Within r²SCAN, CaNi₂GeP in #107 is found to have a colour CIELAB (L*) of 67, a colour CIELAB (a*) of 2, a colour CIELAB (b*) of -5 and a colour CIELAB (C*) of 5. Hf₄Au₂CN in #164 was studied in r²SCAN, where its colour CIELAB (L*) equals 73, its colour CIELAB (a*) equals 9, its colour CIELAB (b*) equals -1 and its colour CIELAB (C*) equals 9.